* Hf₅Ga₂C₃ (space group R3̄m): the bands' velocities (r²SCAN, with PBEsol's spin-orbit correction) unscreened plasma frequency ωp from the r²SCAN functional 3.91 eV
* Ti2Pd3Pt3 (space group P63/mmc): DFT-r2SCAN unscreened plasma frequency ωp from the r²SCAN functional 2.58 eV, line resistivity at 8 nm linewidth and 300 K (square cross-section, r2SCAN) 34.3 μΩ·cm, Ziman resistivity ρe-ph at T = 77 K (r²SCAN) 3.69 μΩ·cm, Drude momentum relaxation time at room temperature calculated with r²SCAN 31.7 fs, relative temperature coefficient of the electron-phonon resistivity, d(ln ρ)/dT, at room temperature 0.361 % per K, resistivity anisotropy ρ_max/ρ_min (r2SCAN) 1.67
* Th₅Pd₂ (space group C2/c): DFT-r2SCAN unscreened plasma frequency ωp from the r²SCAN functional 2.43 eV, line resistivity at 8 nm linewidth and 300 K (square cross-section, r2SCAN) 171.4 μΩ·cm, Ziman resistivity ρe-ph at T = 77 K (r²SCAN) 36.00 μΩ·cm, Drude momentum relaxation time at room temperature calculated with r²SCAN 5.3 fs, temperature coefficient of resistivity (TCR) due to electron-phonon scattering at room temperature, calculated with r2SCAN 0.339 % per K, resistivity anisotropy ρ_max/ρ_min 1.25
* YIrAl (space group Pnma): the bands' velocities (r²SCAN, with PBEsol's spin-orbit correction) unscreened plasma frequency ωp from the r²SCAN functional 3.01 eV
* Ni₂SbTe (space group P6̄m2): the bands' velocities (r²SCAN, with PBEsol's spin-orbit correction) unscreened plasma frequency ωp from the r²SCAN functional 5.29 eV